DFT results

Nb4Ba2O6N (No. 139); r2SCAN; bulk elastic modulus: 163 GPa
Ti10CrBi4Sb (I422); r2SCAN; bulk elastic modulus: 103 GPa
AlB4P4Sb (No. 44); PET-OMAD-S (machine-learned potential); bulk elastic modulus: 129 GPa
Zr4SnPN2 (P-6m2); HSE06; bulk elastic modulus: 168 GPa
C6H4CuN4O2 (P21/c); r2SCAN+rVV10; bulk elastic modulus: 22 GPa
MnSeO3 (manganese(II) selenite) (No. 14); r2SCAN+U; bulk elastic modulus: 37 GPa
Y-Ir-Ga compound Y3IrGa3 (No. 12); r2SCAN; bulk elastic modulus: 86 GPa
YPt2AlSi (yttrium platinum aluminum silicide) (No. 129); r2SCAN; bulk elastic modulus: 153 GPa